Simulation summary

formula & symmetry & theory & result \\
\hline
CdI2-type CoBr$_2$ & - & vdW-DF3-opt2 & cell volume V 69.72 Å³; number of atoms in the cell 3; volume per atom 23.24 Å³ \\
Y$_3$CoNi$_2$ & P4/mmm, tetragonal & BEEF-vdW & cell volume (6 atoms) 116.4 Å³ \\